Computed values

| formula | space group | theory | result |
|---|---|---|---|
| V12AuGe3 | Pmmm, no. 47 | DFT-r2SCAN | mean Bader charge (V) 0.52 e; mean Bader charge (Au) -2.06 e; mean Bader charge (Ge) -1.41 e |
| ZrO2 | P4/n, no. 85 | DFT-r2SCAN | mean Bader charge (Zr) 2.68 e; mean Bader charge (O) -1.34 e |
| Cr6O11 | P-1, no. 2 | r2SCAN+U | mean Bader charge (Cr) 2.01 e; mean Bader charge (O) -1.10 e |
| Ag6Zn | R-3m, no. 166 | DFT-r2SCAN | mean Bader charge (Ag) -0.05 e; mean Bader charge (Zn) 0.32 e |
| Li2CdZnP2 | R3m | DFT-r2SCAN | mean Bader charge (Li) 0.87 e; mean Bader charge (Cd) 0.48 e; mean Bader charge (Zn) 0.59 e; mean Bader charge (P) -1.41 e |
| Ti8MnCu3 | P4/mmm, no. 123 | DFT-r2SCAN | mean Bader charge (Mn) -0.87 e; mean Bader charge (Cu) -1.19 e |
| ZrZn2Si | P4/mmm | DFT-r2SCAN | mean Bader charge (Zr) 1.32 e; mean Bader charge (Zn) -0.21 e; mean Bader charge (Si) -0.89 e |
| BaSr7CoFe7O24 | R3m, no. 160 | r2SCAN+U | mean Bader charge (Ba) 1.57 e; mean Bader charge (Sr) 1.64 e; mean Bader charge (Co) 1.76 e; mean Bader charge (Fe) 1.96 e; mean Bader charge (O) -1.19 e |
| La5Ni2Bi | I4/mcm | DFT-r2SCAN | mean Bader charge (La) 1.00 e; mean Bader charge (Ni) -1.63 e; mean Bader charge (Bi) -1.74 e |
| La3Ag3Al8 | Immm, no. 71 | DFT-r2SCAN | mean Bader charge (La) 1.30 e; mean Bader charge (Ag) -0.98 e; mean Bader charge (Al) -0.12 e |
| LaYV2O8 | I-4m2, no. 119 | DFT-r2SCAN | mean Bader charge (La) 2.25 e; mean Bader charge (Y) 2.33 e; mean Bader charge (V) 2.26 e; mean Bader charge (O) -1.14 e |
| YPu3O8 | R-3m | r2SCAN+U | mean Bader charge (Y) 2.28 e; mean Bader charge (Pu) 2.54 e; mean Bader charge (O) -1.24 e |